Formula, Space group, Theory, Result
211 MAX phase V2AlC, -, MACE-MPA-0 (machine-learned potential), cell volume 96.57 Å³; number of atoms in the cell 8
Br1 Ca2 H3, #164, r2SCAN, unit cell volume (6 atoms) 90.00 Å³
Al3 In1 Zr8, #44, r2SCAN, volume of the unit cell 504.6 Å³; number of formula units Z 2
B2 Se4 Sr1, #148, r2SCAN+rVV10, "volume of the conventional unit cell (hexagonal axes, Z = 9) 1596 Å³; volume per atom 25.34 Å³"